Computed values

We ran WC on rhombohedral Ga3InP2As2 [#160] (+2.25% [0001]/[1-100] shear strain) and found that its strain energy per atom is 1.287 meV atom⁻¹ and its shearing stress (τ) is 0.793 GPa.
When triclinic Mg2AsP7 [#1] (under biaxial strain of -2% in the (001) plane) is calculated with DFT (r2SCAN), the strain energy per atom is 6.194 meV atom⁻¹ and the average in-plane stress (tensile positive) is -2.522 GPa.
When tetragonal Pb4SeTe3 [#123] (under biaxial strain of -3% in the (110) plane) is calculated with MACE-MPA-0 (machine-learned potential), the strain energy per atom is 21.54 meV atom⁻¹ and the average in-plane stress (tensile positive) is -3.670 GPa.
We ran DFT-PBEsol on β-gallium(III) selenide [#9] ((010) plane strained biaxially by +4.5%, remaining dimensions unchanged) and found that its strain energy per atom is 24.79 meV atom⁻¹ and its average in-plane stress (tensile positive) is 3.242 GPa.
When trigonal GaIn2Na3O6 [#162] (uniaxial [0001] strain of -1%) is calculated with DFT-PBEsol, the strain energy per atom is 0.808 meV atom⁻¹ and the uniaxial tensile stress (negative in compression) is -2.171 GPa.
We ran MACE-MPA-0 (machine-learned potential) on Ni2MnSb [Pm-3m] (-1.2% biaxial strain in the (001) plane) and found that its strain energy per atom is 1.233 meV atom⁻¹ and its average in-plane stress (tensile positive) is -1.131 GPa.
When orthorhombic Sn2AuCu5 [#38] (under biaxial strain of -1.5% in the (001) plane) is calculated with SevenNet-l3i5 (machine-learned potential), the strain energy per atom is 1.302 meV atom⁻¹ and the average in-plane stress (tensile positive) is -0.844 GPa.
When orthorhombic Li2H4O2BrI [#25] (uniaxial [001] strain of +1%) is calculated with DFT-PBEsol, the strain energy per atom is 0.108 meV atom⁻¹ and the uniaxial tensile stress (negative in compression) is 0.345 GPa.